Simulation summary

With PET-OMAD-S (machine-learned potential), we obtain for Be₂SbN₃ (Cmc2₁) a lowest ω_opt(Γ) (< 0 if imaginary) of 149.0 cm^-1, a linear CTE α_avg (300 K) of 3.712 ppm/K, an overall Grueneisen parameter (T = 300 K) of 0.716, a Cp(300 K) of 91.98 J/(mol K) and a S(298.15 K) of 68.16 J/(mol K). With PBEsol+DMFT, we obtain for the (100) facet of CuAl2-type FeGe₂ (5.8 Å thin film) an electronic specific-heat coefficient γ of 30.12 mJ/(mol K²). With a learned potential, harmonic, at constant volume, without any electrons' part, on a structure that the potential relaxed and DFT didn't, we obtain for the Hf-Sn compound Hf₃Sn (I4/mmm) a harmonic phonon heat capacity at 298 K calculated with a machine-learned potential of 97.2 J/(mol K). Calculations on CaIn₂Sb (calcium indium antimonide) (P4/mmm) with r²SCAN+rVV10 yield an E_hull of 91 meV/atom, an E_coh of 3.08 eV per atom, a DOS(EF) of 0.40 per eV per atom, a γ_band of 3.76 mJ/(mol K²), a volumetric mass density of 6.15 g/cc and a formation energy with SOC of -0.503 eV per atom. With r²SCAN+U+rVV10, we obtain for Hg₃VS₂F₆ (C2/m) a heat capacity at 50 K and constant volume of 89 J/(mol K), a heat capacity at 100 K and constant volume of 152 J/(mol K), a heat capacity at 200 K and constant volume of 228 J/(mol K), a heat capacity at 298 K and constant volume of 259 J/(mol K), a heat capacity at 600 K and constant volume of 288 J/(mol K) and a heat capacity at 1000 K and constant volume of 295 J/(mol K). With r2SCAN, we obtain for the Ti-Pd-Zn compound Ti₂PdZn₈ (C2/m) an E_hull of 95 meV/atom, an E_coh of 2.50 eV per atom, a DOS(EF) of 0.38 per eV per atom, a γ_band of 9.7 mJ/(mol K²) and a volumetric mass density of 7.56 g/cc. With r2SCAN, we obtain for Y₂MnNi₄P₃ (yttrium manganese nickel phosphide) (P-4m2) an E_hull of 68 meV/atom, an E_coh of 4.99 eV per atom, a DOS(EF) of 0.50 per eV per atom, a γ_band of 11.8 mJ/(mol K²) and a volumetric mass density of 6.48 g/cc. Calculations on RbZn₄P₃ (rubidium zinc phosphide) (P4/mmm) with r²SCAN, harmonic yield an ω_upper/ω_lower of the lowest phonon gap (r2SCAN, 1 if none) of 1, a vibrational zero-point energy at the r²SCAN level of 30.5 meV/atom and a vibrational contribution to the entropy at 298 K using the r²SCAN functional of 289.6 J/(mol K). With r2SCAN, we obtain for the Sc-Zr-Ni compound ScZrNi₂ (Amm2) an E_hull of 15 meV/atom, an E_coh of 5.20 eV per atom, a DOS(EF) of 0.62 per eV per atom, a γ_band of 5.84 mJ/(mol K²) and a volumetric mass density of 6.42 g/cc. With r2SCAN, we obtain for the Ta-Mn-Co compound Ta₆Mn₅Co (Immm) an E_hull of 17 meV/atom, an E_coh of 5.85 eV per atom, a DOS(EF) of 0.26 per eV per atom, a γ_band of 7.4 mJ/(mol K²), a volumetric mass density of 13.86 g/cc and a formation energy with SOC of -0.145 eV per atom. Calculations on SrMgRh (P4/nmm) with r2SCAN yield an E_hull of 30 meV/atom, an E_coh of 3.29 eV per atom, a DOS(EF) of 0.60 per eV per atom, a γ_band of 4.26 mJ/(mol K²) and a volumetric mass density of 4.97 g/cc. With r2SCAN, we obtain for CuIn₂AsS₂ (I-4m2) an E_hull of 34 meV/atom, an E_coh of 3.43 eV per atom, a DOS(EF) of 0.004 per eV per atom, a γ_band of 0.06 mJ/(mol K²) and a volumetric mass density of 5.08 g/cc. Calculations on HfSiO4 (I41/amd) with r²SCAN, quasi-harmonic to first order, at constant pressure, with the electrons' part, if any yield a Cp(300 K) from r2SCAN of 100.2 J/(mol K). With PBEsol+DMFT, we obtain for FeCo₄Ge (iron cobalt germanide) (C2/m) an electronic specific-heat coefficient γ of 69.42 mJ/(mol K²). Calculations on the Hf-Mo compound Hf₄Mo (R-3m) with PBEsol+DMFT yield an electronic specific-heat coefficient γ of 9.405 mJ/(mol K²). With r2SCAN, we obtain for the Sr-Ni-Al compound SrNi₂Al₉ (I4₁/amd) an E_hull of 44 meV/atom, an E_coh of 3.96 eV per atom, a DOS(EF) of 0.35 per eV per atom, a γ_band of 10.0 mJ/(mol K²) and a volumetric mass density of 3.79 g/cc.